First-principles data

Crystal; Space group; Case; Method; Remark; Result
tetragonal Ga2AlP2As; I-4m2; ε_biax = -1.5% in the (001) plane; GFN1-xTB (tight binding); -; "energy relative to the unstrained cell 3.247 meV/atom; mean in-plane stress, positive in tension -1.558 GPa"
orthorhombic Ti2CuAl; Pmmm; ε_biax = -1.5% in the (001) plane; PET-OMat-S (machine-learned potential); -; "energy relative to the unstrained cell 2.512 meV/atom; mean in-plane stress, positive in tension -1.524 GPa"
trigonal SrNb2O6 (strontium metaniobate); P-31m; -2.4% biaxial strain parallel to (0001), zero out-of-plane strain; PBEsol; doubtful: two programs disagree under PBEsol; energy relative to the unstrained cell 20.37 meV/atom
monoclinic BaNbP2O8; C2/m; under uniaxial strain of +2.25% in the [100] direction, other dimensions fixed; PBEsol; -; "energy relative to the unstrained cell 1.626 meV/atom; uniaxial stress, positive in tension 1.393 GPa"
orthorhombic InGaPAs; Pmm2; under uniaxial strain of -3.6% in the [001] direction, other dimensions fixed; vdW-DF-C09; -; "energy relative to the unstrained cell 9.830 meV/atom; uniaxial stress, positive in tension -3.665 GPa"
trigonal BaIrSiO6; P312; strained +6.75% in shear between [0001] and [11-20]; PET-OMat-S (machine-learned potential); -; "energy relative to the unstrained cell 5.944 meV/atom; shear stress 1.898 GPa"
orthorhombic Ca2HgF6; Immm; ε_biax = +2.4% in the (001) plane; PET-MAD-S 1.6 (machine-learned potential); -; "energy relative to the unstrained cell 6.111 meV/atom; mean in-plane stress, positive in tension 2.942 GPa"
Ti5TaSb2; P-4m2; +1% uniaxial strain along [001]; r2SCAN; -; "energy relative to the unstrained cell 1.029 meV/atom; uniaxial stress, positive in tension 1.814 GPa"
chalcopyrite cadmium germanium phosphide; -; ε_biax = -2% in the (110) plane; r2SCAN; -; "energy relative to the unstrained cell 8.143 meV/atom; mean in-plane stress, positive in tension -2.936 GPa"
orthorhombic SrCo2O3; Cmmm; strained +1.12% in shear between [001] and [010]; PET-OMat-S (machine-learned potential); -; "energy relative to the unstrained cell 0.358 meV/atom; shear stress 0.494 GPa"
monoclinic Ga2ScAl3N4P2; Cm; ε_biax = +1% in the (001) plane; r2SCAN; -; "energy relative to the unstrained cell 1.944 meV/atom; mean in-plane stress, positive in tension 2.235 GPa"
hexagonal Mn5Si3; P63/mcm; ε_biax = +0.5% in the (0001) plane; r2SCAN; -; "energy relative to the unstrained cell 0.770 meV/atom; mean in-plane stress, positive in tension 2.698 GPa"
monoclinic Zr2N2O; C2/m; ε_biax = +1% in the (100) plane; MACE-MPA-0 (machine-learned potential); -; "energy relative to the unstrained cell 2.450 meV/atom; mean in-plane stress, positive in tension 3.046 GPa"
half-Heusler TiPtGe; F-43m; ε_biax = -0.8% in the (001) plane; mBEEF; -; "energy relative to the unstrained cell 1.573 meV/atom; mean in-plane stress, positive in tension -1.761 GPa"
trigonal Ba3Mg2Cu2As4; P-3m1; under uniaxial strain of +2% in the [11-20] direction; PET-OMAD-S (machine-learned potential); -; "energy relative to the unstrained cell 2.498 meV/atom; uniaxial stress, positive in tension 1.581 GPa"
rock-salt lead selenide; Fm-3m; under uniaxial strain of -3.6% in the [111] direction; GFN1-xTB (tight binding); -; "energy relative to the unstrained cell 5.394 meV/atom; uniaxial stress, positive in tension -1.784 GPa"